According to HSE06, electrons trapped by the film itself in amorphous SiO2 (mean over sites) (remark: this method missed its lab check; a learned potential made the glass; HSE06 spreads holes too much in silica) has a vertical level position in the gap measured from E_V, charge change -1 to 0 of 4.48 eV, an unrelaxed charge transition level, energy below E_CBM, -1 → 0 in the -1 geometry of 3.01 eV, a vertical level position in the gap measured from E_V, charge change -2 to -1 of 4.58 eV and an unrelaxed charge transition level, energy below E_CBM, -2 → -1 in the -2 geometry of 2.92 eV.
According to HSE06, a nitrogen substitutional on oxygen (NO) in amorphous Hf16.67Si16.67O66.67 (site average) (remark: this method missed its lab check; a learned potential made the glass) has a vertical level position in the gap measured from E_V, charge change 0 to -1 of 3.85 eV, an unrelaxed charge transition level, energy below E_CBM, 0 → -1 in the 0 geometry of 2.09 eV, a vertical level position in the gap measured from E_V, charge change -1 to 0 of 0.77 eV and an unrelaxed charge transition level, energy below E_CBM, -1 → 0 in the -1 geometry of 5.17 eV.